Cd2Mg3ZnO6 (space group P1) / MACE-MPA-0 (machine-learned potential) / lowest optical phonon at the zone centre (negative if imaginary) 72.17 cm⁻¹
Rb2SeI4 (space group I4/mmm) / r2SCAN / lowest optical phonon at the zone centre (negative if imaginary) 23.12 cm⁻¹ / mean electronic relative permittivity 3.809 / long-wavelength refractive index (mean over directions) 1.952
SrLaNO (space group R3m) / PBEsol / lowest optical phonon at the zone centre (negative if imaginary) 88.34 cm⁻¹ / mean electronic relative permittivity 6.146 / mean lattice thermal conductivity at 300 K 5.163 W/(m K) / lattice thermal conductivity across the c axis at 300 K 5.716 W/(m K) / lattice thermal conductivity along the c axis at 300 K 4.058 W/(m K) / mean lattice thermal conductivity at 300 K with a single isotope of each element 5.169 W/(m K)
CaLaNi2Si4 (space group Amm2) / HSE06 / lowest optical phonon at the zone centre (negative if imaginary) 112.1 cm⁻¹
CSi3 (space group P-6m2) / HSE06 / lowest optical phonon at the zone centre (negative if imaginary) 84.51 cm⁻¹
CdPb4S2Se3 (space group Imm2), on the lattice of CdHg4S2Se3 / PBEsol / lowest optical phonon at the zone centre (negative if imaginary) -100.8 cm⁻¹
TiCoAg (space group I4mm) / PBEsol / lowest optical phonon at the zone centre (negative if imaginary) 146.6 cm⁻¹
Li2GaF5 (space group P4/mmm) / HISS / lowest optical phonon at the zone centre (negative if imaginary) -291.4 cm⁻¹
Sn2SSeTe2 (space group P3m1) / vdW-DF-cx / lowest optical phonon at the zone centre (negative if imaginary) 26.69 cm⁻¹
CaLa2Zn3 (space group P4/mmm) / r2SCAN / lowest optical phonon at the zone centre (negative if imaginary) 64.65 cm⁻¹
TaIr2Cu (space group I4/mmm), under biaxial strain of -0.8% in the (001) plane / PET-MAD-S 1.6 (machine-learned potential) / lowest optical phonon at the zone centre (negative if imaginary) 127.0 cm⁻¹
cubic titanium(IV) carbide, +0.75% uniaxial deformation along [001] / HSE06 / lowest optical phonon at the zone centre (negative if imaginary) 509.4 cm⁻¹
Zr2Hf3Ir (space group R-3m) / HSEsol / lowest optical phonon at the zone centre (negative if imaginary) 52.02 cm⁻¹
TiCoMo (space group Imma) / PET-OMat-S (machine-learned potential) / lowest optical phonon at the zone centre (negative if imaginary) 74.55 cm⁻¹
FeCu3C6N6 (space group P-31m) / PBEsol / lowest optical phonon at the zone centre (negative if imaginary) -49.54 cm⁻¹
cinnabar-type mercury(II) telluride, [11-20]–[0001] shear strain: +3.6% / PBEsol / lowest optical phonon at the zone centre (negative if imaginary) 21.29 cm⁻¹
Li2ClBr (space group P-4m2) / r²SCAN+D3(BJ) / lowest optical phonon at the zone centre (negative if imaginary) 88.61 cm⁻¹ / mean electronic relative permittivity 2.566 / long-wavelength refractive index (mean over directions) 1.602 / birefringence (extraordinary less ordinary index) -0.001
Hf3S3Se2Te (space group P3m1) / r²SCAN+rVV10 / lowest optical phonon at the zone centre (negative if imaginary) 17.95 cm⁻¹
Zr2TiSiO8 (space group C222) / PBEsol (remark: doubtful: two programs disagree under PBEsol) / lowest optical phonon at the zone centre (negative if imaginary) -64.79 cm⁻¹
Fr2Ga2As2O (space group C2/m) / PET-MAD-S 1.6 (machine-learned potential) / lowest optical phonon at the zone centre (negative if imaginary) 36.77 cm⁻¹
Al2CS (space group I-42d) / PBEsol / lowest optical phonon at the zone centre (negative if imaginary) 183.6 cm⁻¹ / mean electronic relative permittivity 6.695 / mean lattice thermal conductivity at 300 K 54.76 W/(m K) / lattice thermal conductivity across the c axis at 300 K 54.30 W/(m K) / lattice thermal conductivity along the c axis at 300 K 55.68 W/(m K) / mean lattice thermal conductivity at 300 K with a single isotope of each element 55.62 W/(m K)
γ-Ge3N4 (space group Fd-3m), +1% uniaxial strain along [001] / PET-OMAD-S (machine-learned potential) / lowest optical phonon at the zone centre (negative if imaginary) 144.3 cm⁻¹
Mn2CSb (space group P6_3/mmc), in the unit cell of Nb2CSb / HSE06 / lowest optical phonon at the zone centre (negative if imaginary) 47.10 cm⁻¹
YNi2Ga4 (space group I4/mmm) / PBEsol / lowest optical phonon at the zone centre (negative if imaginary) 36.20 cm⁻¹ / resistivity from phonons at 300 K (along c) 74.03 μΩ cm / electron-phonon coupling constant λ 0.559 / electrons' mean free path at 300 K 3.360 nm
Ti3Co2Ag3 (space group P-62m), in the unit cell of Ti3Co2Cu3 / r2SCAN / lowest optical phonon at the zone centre (negative if imaginary) 87.13 cm⁻¹
Ga2PSb (space group Cm) / PET-OMAD-S (machine-learned potential) / lowest optical phonon at the zone centre (negative if imaginary) 45.98 cm⁻¹
ScAu2Sb (space group I4/mmm) / PET-MAD-S 1.6 (machine-learned potential) / lowest optical phonon at the zone centre (negative if imaginary) 59.72 cm⁻¹
NbCu3 (space group I4/mmm) / PBEsol / lowest optical phonon at the zone centre (negative if imaginary) 171.6 cm⁻¹
MgSO4 (space group I-4), +0.5% uniaxial strain along [001] / r2SCAN / lowest optical phonon at the zone centre (negative if imaginary) 89.22 cm⁻¹
Pt5GaP (space group P4/mmm), -4.5% uniaxial deformation along [110] / HSE06 / lowest optical phonon at the zone centre (negative if imaginary) 60.57 cm⁻¹
Ca4Zn2N2BiSb (space group P4/mmm) / MACE-MPA-0 (machine-learned potential) / lowest optical phonon at the zone centre (negative if imaginary) 59.83 cm⁻¹
Ga2NP (space group R3m), +3% biaxial strain in the (0001) plane / PBEsol / lowest optical phonon at the zone centre (negative if imaginary) 66.62 cm⁻¹